Q: What does PBEsol+DMFT give for NbWCo10 (space group P312) (P = 1.5 GPa)?
A: The electronic heat capacity coefficient γ is 86.62 mJ/(mol K²).

Task: estimate the PBEsol+DMFT result for NbNi2 (space group Fd-3m).
Answer: electronic heat capacity coefficient γ 17.271 mJ/(mol K²)

Q: What does PBEsol+DMFT give for Nb2SO3 (space group Pm)?
A: The electronic heat capacity coefficient γ is 7.134 mJ/(mol K²).

Q: What does PBEsol+DMFT give for SnTaVS6 (space group P312)?
A: The electronic heat capacity coefficient γ is 22.437 mJ/(mol K²).

Task: estimate the PBEsol+DMFT result for VTe2 (space group P63mc) (+2.25% biaxial strain in the (0001) plane).
Answer: electronic heat capacity coefficient γ 16.779 mJ/(mol K²)

Experiment gives YFe2Ge2 (I4/mmm) a Sommerfeld coefficient of 100 mJ/(mol K²) (ThCr2Si2 type, heat capacity).
Task: estimate the PBEsol+DMFT result for YFe2Ge2 (space group I4/mmm).
Answer: electronic heat capacity coefficient γ 21.175 mJ/(mol K²)

Q: What does PBEsol+DMFT give for ScCo2Ag (space group P4/mmm)?
A: The electronic heat capacity coefficient γ is 52.56 mJ/(mol K²).

Q: What does PBEsol+DMFT give for Al4Ni3Ag (space group P-4m2) (-0.8% axial strain in the [001] direction)?
A: The electronic heat capacity coefficient γ is 9.536 mJ/(mol K²).

Q: What does PBEsol+DMFT give for Ni5Sn (space group C2/m)?
A: The electronic heat capacity coefficient γ is 23.532 mJ/(mol K²).

Q: What does PBEsol+DMFT give for MoIrCo2 (space group Amm2)?
A: The electronic heat capacity coefficient γ is 17.000 mJ/(mol K²).

Task: estimate the PBEsol+DMFT result for Pt5NiCu4 (space group P4/mmm).
Answer: electronic heat capacity coefficient γ 41.88 mJ/(mol K²)

Task: estimate the PBEsol+DMFT result for Sc2V2O7 (space group C2/m).
Answer: electronic heat capacity coefficient γ 135.7 mJ/(mol K²)

Q: What does PBEsol+DMFT give for Fe5Al6 (space group Immm)?
A: The electronic heat capacity coefficient γ is 96.05 mJ/(mol K²).

Q: What does PBEsol+DMFT give for Co2Ni3Cu2 (space group Cm)?
A: The electronic heat capacity coefficient γ is 116.48 mJ/(mol K²).

Q: What does PBEsol+DMFT give for HfNi2Si2 (space group I4/mmm) (+0.75% axial strain in the [100] direction)?
A: The electronic heat capacity coefficient γ is 5.655 mJ/(mol K²).

Task: estimate the PBEsol+DMFT result for Rh2MnSe6 (space group P-1).
Answer: electronic heat capacity coefficient γ 35.964 mJ/(mol K²)